At the r2SCAN+rVV10 level, C<sub>4</sub>H<sub>7</sub>KO<sub>6</sub> (Cc, no. 9) shows an elastic constant C<sub>44</sub> of 9.6 GPa, an elastic constant C<sub>55</sub> of 16.2 GPa, an elastic constant C<sub>66</sub> of 8.6 GPa, an elastic constant C<sub>15</sub> of -1.7 GPa, an elastic constant C<sub>25</sub> of -0.3 GPa and an elastic constant C<sub>35</sub> of -21.2 GPa.
At the r2SCAN level, BaAuSF (Cmme, no. 67) shows an elastic constant C<sub>11</sub> of 77.1 GPa, an elastic constant C<sub>12</sub> of 34.1 GPa, an elastic constant C<sub>13</sub> of 56.0 GPa, an elastic constant C<sub>22</sub> of 75.1 GPa, an elastic constant C<sub>23</sub> of 34.0 GPa and an elastic constant C<sub>33</sub> of 78.9 GPa.
At the r2SCAN level, Rb<sub>2</sub>IrF<sub>6</sub> (P-3m1, no. 164) shows an elastic constant C<sub>11</sub> of 51.6 GPa, an elastic constant C<sub>12</sub> of 25.3 GPa, an elastic constant C<sub>13</sub> of 19.0 GPa, an elastic constant C<sub>33</sub> of 42.0 GPa, an elastic constant C<sub>44</sub> of 13.9 GPa and an elastic constant C<sub>14</sub> of -2.1 GPa.
At the r2SCAN+rVV10 level, Ga3PTe3 (Cm) shows an elastic constant C<sub>44</sub> of 32.0 GPa, an elastic constant C<sub>55</sub> of 29.1 GPa, an elastic constant C<sub>66</sub> of 19.1 GPa, an elastic constant C<sub>15</sub> of -3.4 GPa, an elastic constant C<sub>25</sub> of 5.9 GPa and an elastic constant C<sub>35</sub> of -11.0 GPa.